| crystal | space group | functional | result |
|---|---|---|---|
| CaCeCuO₄ | Aem2 | MACE-MPA-0 (machine-learned potential) | unit cell volume (28 atoms) 363.7 Å³ |
| Hf3ZrBi2As2 | P3m1 | DFT (PBEsol) | conventional cell volume (8 atoms) 176.0 Å³ |
| InGaSb2 | P3m1 | PET-MAD-S 1.6 (machine-learned potential) | volume of the conventional unit cell 127.9 Å³; number of atoms in the cell 4 |
| ZnGe₂P₂ | P3̄m1 | r2SCAN+rVV10 | unit cell volume 90.10 Å³; number of atoms in the cell 5 |